praseodymium iridium oxide (Pr₃IrO₇) in Cmcm by r²SCAN (remark: has imaginary modes; may be too low, without LO-TO splitting) -> highest phonon frequency ω_max 668 cm-1
filled skutterudite ThPt₄Ge₁₂ by r²SCAN -> minimum Pt–Ge interatomic distance 2.49 Å, minimum Th–Ge interatomic distance 3.33 Å
Fm-3m Mg2Sn(111) on P63mc CdSe(10-10) by r2SCAN+rVV10 with HSE06 band edges -> hole barrier from Mg₂Sn into CdSe 1.53 eV, electron barrier from CdSe into Mg₂Sn 0.11 eV
Rb2Pt(OH)6 in R-3 by r²SCAN -> density-of-states mass of conduction electrons 2.3 m_e, CB effective density of states at 300 K 9e+19 per cm³, energy separation between the two lowest conduction bands 0.72 eV, hole effective mass 9.7 m_e, density of states effective mass of holes 20 m_e, 300 K effective density of valence-band states N_V 2.3e+21 per cm³
lanthanum aluminum sulfide (La₃AlS₆) in Cmc2₁ by r2SCAN and r2SCAN+rVV10 -> optical permittivity ε_opt 5.54, lattice contribution to the permittivity ε_latt 7.24, RI 2.35, Δn 0.048, reflectance in the transparent region below the gap 0.163, electronic polarizability α_e 37.2 Å³ per formula unit
ordered EuI₀.₅Br₁.₅ in P6₃mc by r2SCAN+rVV10 shifted to the HSE06 gap -> ordinary-ray index of refraction at a wavelength of 589 nm 1.92, index of refraction along c at a wavelength of 589 nm 1.81
Fe₂Sn intermetallic in P3̄m1 by GGA-PBEsol (remark: without LO-TO splitting) -> maximum zone-center phonon frequency (no LO-TO splitting) 237 cm-1
amorphous (ZrO₂)₀.₆(Bi₂O₃)₀.₁₇₆(TiO₂)₀.₂₂₄ by r2SCAN+rVV10 (remark: a learned potential made the glass) -> optical relative permittivity ε_opt 4.99, static permittivity ε_s 28.0